First-principles data

1. LiMgSeI (R3m): r2SCAN+rVV10 electron effective mass for density of states calculations 0.26 m₀, effective DOS N$_c$ (T = 300 K) 3.3e+18 cm^-3, CB1–CB2 separation 2.20 eV, m$_h$* 1.5 m₀, density-of-states mass m$_d$* for holes 3.8 m₀, valence band effective density of states N$_v$ at 300 K 1.9e+20 cm^-3
2. ZrSc$_3$Ag$_3$S$_8$ (R$\bar{3}$m): r2SCAN electron effective mass for density of states calculations 2.0 m₀, effective DOS N$_c$ (T = 300 K) 7e+19 cm^-3, CB1–CB2 separation 0.00 eV, m$_h$* 0.74 m₀, density-of-states mass m$_d$* for holes 4.1 m₀, valence band effective density of states N$_v$ at 300 K 2.1e+20 cm^-3
3. Ca$_3$F$_7$ (C2/m): r2SCAN electron effective mass for density of states calculations 21 m₀, effective DOS N$_c$ (T = 300 K) 2.4e+21 cm^-3, m$_h$* 4.7 m₀, density-of-states mass m$_d$* for holes 10 m₀, valence band effective density of states N$_v$ at 300 K 8.1e+20 cm^-3, spacing between the uppermost valence band and the next one of like spin 0.01 eV
4. Na$_2$SiTeO$_6$ (R3): r2SCAN electron effective mass for density of states calculations 0.58 m₀, effective DOS N$_c$ (T = 300 K) 1.1e+19 cm^-3, CB1–CB2 separation 4.02 eV, m$_h$* 14 m₀, density-of-states mass m$_d$* for holes 32 m₀, valence band effective density of states N$_v$ at 300 K 4.5e+21 cm^-3
5. Li$_3$MnVP$_2$O$_8$F$_2$ (P$\bar{1}$): r2SCAN+U electron effective mass for density of states calculations 9.0 m₀, effective DOS N$_c$ (T = 300 K) 6.7e+20 cm^-3, splitting between the lowest CB and the next like-spin CB 1.29 eV, m$_h$* 19 m₀, density-of-states mass m$_d$* for holes 17 m₀, valence band effective density of states N$_v$ at 300 K 1.8e+21 cm^-3
6. Mg4As2O (I4/mmm): r2SCAN electron effective mass for density of states calculations 0.51 m₀, effective DOS N$_c$ (T = 300 K) 9.1e+18 cm^-3, CB1–CB2 separation 1.59 eV, m$_h$* 0.51 m₀, density-of-states mass m$_d$* for holes 3.0 m₀, valence band effective density of states N$_v$ at 300 K 1.3e+20 cm^-3
7. In$_5$CuSe$_4$S$_4$ (P$\bar{4}$2m): r2SCAN+rVV10 electron effective mass for density of states calculations 0.15 m₀, effective DOS N$_c$ (T = 300 K) 1.4e+18 cm^-3, CB1–CB2 separation 1.19 eV, m$_h$* 3.6 m₀, density-of-states mass m$_d$* for holes 5.9 m₀, valence band effective density of states N$_v$ at 300 K 3.6e+20 cm^-3
8. Al$_3$Ru (P4$_2$/mnm): r2SCAN electron effective mass for density of states calculations 1.2 m₀, effective DOS N$_c$ (T = 300 K) 3.3e+19 cm^-3, CB1–CB2 separation 0.04 eV, m$_h$* 0.52 m₀, density-of-states mass m$_d$* for holes 1.4 m₀, valence band effective density of states N$_v$ at 300 K 4e+19 cm^-3
9. RbI$_3$ (Pnma): r2SCAN+rVV10 electron effective mass for density of states calculations 5.0 m₀, effective DOS N$_c$ (T = 300 K) 2.8e+20 cm^-3, CB1–CB2 separation 0.00 eV, m$_h$* 3.1 m₀, density-of-states mass m$_d$* for holes 5.3 m₀, valence band effective density of states N$_v$ at 300 K 3.1e+20 cm^-3
10. LiMnO$_5$As (P$\bar{1}$): r2SCAN+U electron effective mass for density of states calculations 4.3 m₀, effective DOS N$_c$ (T = 300 K) 2.3e+20 cm^-3, splitting between the lowest CB and the next like-spin CB 0.12 eV, m$_h$* 4.3 m₀, density-of-states mass m$_d$* for holes 9.6 m₀, valence band effective density of states N$_v$ at 300 K 7.5e+20 cm^-3
11. fresnoite-type Na$_2$VO$_8$P$_2$: r2SCAN+U electron effective mass for density of states calculations 23 m₀, effective DOS N$_c$ (T = 300 K) 2.8e+21 cm^-3, splitting between the lowest CB and the next like-spin CB 0.00 eV, m$_h$* 6.4 m₀, density-of-states mass m$_d$* for holes 8.4 m₀, valence band effective density of states N$_v$ at 300 K 6.1e+20 cm^-3
12. SrAl$_2$P$_2$O$_8$F$_2$ (P2$_1$2$_1$2$_1$): r2SCAN electron effective mass for density of states calculations 0.64 m₀, effective DOS N$_c$ (T = 300 K) 1.3e+19 cm^-3, CB1–CB2 separation 0.40 eV, m$_h$* 9.5 m₀, density-of-states mass m$_d$* for holes 9.3 m₀, valence band effective density of states N$_v$ at 300 K 7.1e+20 cm^-3